{"formula": "Zr-Pd-Cu compound Zr2PdCu", "sg": "P4/mmm", "xc": "r2SCAN", "lightness (L*)": 79, "CIELAB red-green coordinate a*": -2, "b* coordinate in CIELAB colour space": 20, "metric chroma C*ab": 21}
{"formula": "Lu-Au compound Lu2Au", "sg": "Pnma", "xc": "r2SCAN", "lightness (L*)": 77, "CIELAB red-green coordinate a*": -2, "b* coordinate in CIELAB colour space": 5, "metric chroma C*ab": 5}